Simulation summary

r2SCAN+rVV10 run on C32H20Co2N2O8 (space group C2/m) finished: average QTAIM charge of N = -1.26 e, average QTAIM charge of H = 0.07 e, average QTAIM charge of Co = 1.18 e, average QTAIM charge of C = 0.26 e, average QTAIM charge of O = -1.19 e
r²SCAN run on tetragonal TiCuGeAs (space group #129) finished: average QTAIM charge of Ti = 1.42 e, average QTAIM charge of Cu = 0.11 e, average QTAIM charge of Ge = -0.51 e, average QTAIM charge of As = -1.01 e
r2SCAN+rVV10 run on tetragonal Ba2Ge2Bi (space group #127) finished: average QTAIM charge of Ba = 1.20 e, average QTAIM charge of Ge = -0.93 e, average QTAIM charge of Bi = -0.55 e
r²SCAN run on hexagonal Mo-Co-Ga compound Mo2Co3Ga (space group #194) finished: average QTAIM charge of Mo = 0.43 e, average QTAIM charge of Co = -0.25 e, average QTAIM charge of Ga = -0.13 e
r2SCAN+rVV10 run on monoclinic C4H4N6O4 (space group #14) finished: average QTAIM charge of C = 1.13 e, average QTAIM charge of H = 0.51 e, average QTAIM charge of O = -0.51 e, average QTAIM charge of N = -0.75 e
r²SCAN run on La2Ir3ZnSn4 (space group P-4m2) finished: average QTAIM charge of La = 1.62 e, average QTAIM charge of Ir = -1.48 e, average QTAIM charge of Zn = 0.03 e, average QTAIM charge of Sn = 0.29 e
r²SCAN run on orthorhombic rhodium antimonide Rh2Sb (space group #62) finished: average QTAIM charge of Rh = -0.34 e, average QTAIM charge of Sb = 0.68 e
r²SCAN run on Na2(SH)(SeH) (space group Pmc21) finished: average QTAIM charge of Na = 0.85 e, average QTAIM charge of H = -0.09 e, average QTAIM charge of Se = -0.74 e, average QTAIM charge of S = -0.78 e
r²SCAN run on Mg2Ni2Ge3 (space group C2/m) finished: average QTAIM charge of Mg = 1.59 e, average QTAIM charge of Ni = -0.83 e, average QTAIM charge of Ge = -0.51 e
r²SCAN run on monoclinic Pd-Au-Bi compound Pd8AuBi2 (space group #12) finished: average QTAIM charge of Pd = -0.13 e, average QTAIM charge of Au = -0.19 e, average QTAIM charge of Bi = 0.63 e
r2SCAN+rVV10 run on C24H14N2 (space group P21) finished: average QTAIM charge of C = 0.05 e, average QTAIM charge of N = -1.26 e
r²SCAN run on tetragonal yttrium iron silicide Y2Fe3Si5 (space group #128) finished: average QTAIM charge of Y = 1.62 e, average QTAIM charge of Fe = -0.42 e, average QTAIM charge of Si = -0.40 e
r²SCAN run on tetragonal La2Pd4Ge3Bi (space group #115) finished: average QTAIM charge of La = 1.62 e, average QTAIM charge of Pd = -0.73 e, average QTAIM charge of Ge = -0.13 e, average QTAIM charge of Bi = 0.06 e
r²SCAN run on tetragonal Sc-Ti-Co compound ScTiCo2 (space group #123) finished: average QTAIM charge of Sc = 1.44 e, average QTAIM charge of Ti = 1.28 e, average QTAIM charge of Co = -1.36 e
r2SCAN+rVV10 run on monoclinic sodium americium iodide Na3AmI6 (space group #5) finished: average QTAIM charge of Na = 0.86 e, average QTAIM charge of Am = 1.72 e, average QTAIM charge of I = -0.72 e
r²SCAN run on orthorhombic Sc-Au compound Sc5Au2 (space group #72) finished: average QTAIM charge of Sc = 1.34 e, average QTAIM charge of Au = -3.35 e
r2SCAN+U+rVV10 run on trigonal Fe2PdBr6Cl2 (space group #147) finished: average QTAIM charge of Fe = 1.45 e, average QTAIM charge of Pd = 0.67 e, average QTAIM charge of Br = -0.42 e, average QTAIM charge of Cl = -0.52 e
r²SCAN run on cubic Er-Pd-Ga compound Er4PdGa12 (space group #229) finished: average QTAIM charge of Er = 1.47 e, average QTAIM charge of Pd = -0.86 e, average QTAIM charge of Ga = -0.42 e
r²SCAN run on orthorhombic Zr-V-Fe-Co compound Zr2V2FeCo (space group #38) finished: average QTAIM charge of Zr = 1.19 e, average QTAIM charge of V = -0.09 e, average QTAIM charge of Fe = -1.14 e, average QTAIM charge of Co = -1.06 e
r²SCAN run on Mg4TiRh5 (space group P4/mmm) finished: average QTAIM charge of Mg = 1.58 e, average QTAIM charge of Ti = 1.53 e, average QTAIM charge of Rh = -1.57 e
r2SCAN+rVV10 run on triclinic C22H24N2O6 (space group #2) finished: average QTAIM charge of C = 0.37 e, average QTAIM charge of H = 0.06 e, average QTAIM charge of O = -1.19 e, average QTAIM charge of N = -1.26 e
r²SCAN run on monoclinic Y-Sc-Rh compound Y2Sc2Rh (space group #15) finished: average QTAIM charge of Y = 0.95 e, average QTAIM charge of Sc = 0.74 e, average QTAIM charge of Rh = -3.01 e
r2SCAN+rVV10 run on orthorhombic sodium silver calcium bromide NaAgCaBr4 (space group #74) finished: average QTAIM charge of Na = 0.87 e, average QTAIM charge of Ag = 0.52 e, average QTAIM charge of Ca = 1.56 e, average QTAIM charge of Br = -0.74 e
r²SCAN run on tetragonal Pt-In-Bi compound Pt8In2Bi (space group #123) finished: average QTAIM charge of Pt = -0.39 e, average QTAIM charge of In = 1.17 e, average QTAIM charge of Bi = 0.79 e